Simulation summary

1. rhombohedral Cr₇Nb₆ in R-3m: r2SCAN meta-GGA (remark: the magnetic order is undecided) magnetic moment per formula unit 0.27 μB
2. BaSr3Nb2Mo2O12 in P-4: r2SCAN+U magnetic moment per formula unit 0.00 μB
3. monoclinic FeLi₂O₄Ti in Cm: HSE06 hybrid DFT magnetic moment per formula unit 0.00 μB
4. tetragonal GaNiS₂ in P-4m2: r2SCAN meta-GGA magnetic moment per formula unit 1.0 μB
5. rhombohedral Br₆CuLi₃ in R3: PBEsol+U+D3(BJ) (remark: another spin order may be lower) magnetic moment per formula unit 2.0 μB
6. η-carbide-type Ni₂OTi₄: vdW-DF3-opt2 magnetic moment per formula unit 0.36 μB
7. orthorhombic FO₃SnV in Pmn2₁: r2SCAN+rVV10 (remark: the magnetic order is undecided) magnetic moment per formula unit 2.00 μB
8. tetragonal AlCu₂Ni₆ in P4₂/mnm: r2SCAN meta-GGA magnetic moment per formula unit 2.04 μB
9. orthorhombic B₂BaRh₂ in Fddd: DFT (PBEsol) magnetic moment per formula unit 0.00 μB
10. cadmium chromium sulfide thiospinel: revPBE+D3 (remark: D3 may have made this false) magnetic moment per formula unit 6.00 μB
11. LiYGaPN4 in I-4: r2SCAN meta-GGA magnetic moment per formula unit 0.00 μB
12. VSe2 in P-3m1: PBE+D3(BJ) magnetic moment per formula unit 0.47 μB